[r2SCAN meta-GGA] monoclinic Al5 As3 N1 P1 [Cm, No. 8]: unit cell volume (Z = 2) = 385.1 Å³
[r2SCAN meta-GGA] rhombohedral Cu15 La2 Zn2 [R-3m, No. 166]: unit cell volume (hexagonal axes) = 811.7 Å³, number of formula units Z = 3
[HSE06 hybrid DFT] NbCrN [P4/nmm]: cell volume (Z = 2) = 65.25 Å³
[MACE-MPA-0 (machine-learned potential)] triclinic Co2 Cu3 Ir2 Ni1 [P1, No. 1]: volume of the unit cell (Z = 2) = 198.1 Å³
[CHGNet 0.3.0 (machine-learned potential)] monoclinic Cd5 Mg1 S6 [Cm, No. 8]: volume of the conventional unit cell (24 atoms) = 616.4 Å³
[r2SCAN+rVV10] tetragonal Ag1 Hg2 In1 Te4 [I-42m, No. 121]: volume of the conventional unit cell (Z = 2) = 545.3 Å³, volume per atom = 34.08 Å³
[WC] WO3 [Pm-3m]: volume of the conventional unit cell (4 atoms) = 55.07 Å³, volume per atom = 13.77 Å³
[r2SCAN meta-GGA] tetragonal B1 Be5 Ni1 [P4/mmm, No. 123]: unit cell volume = 56.84 Å³, number of formula units Z = 1